crystal, space group, theory, volume of the unit cell (16 atoms) [Å³], volume per atom [Å³]
Li3PS2Se2, P-421m, SevenNet-l3i5 (machine-learned potential), 348.8, 21.80